According to r2SCAN+rVV10 shifted to the HSE06 gap, C14H10CdN6Zn [Cccm, #66] has a refractive index na at 589 nm of 1.66, a real part of the refractive index for E ∥ b at 589 nm of 1.55 and a RI at 589 nm (along c) of 1.72.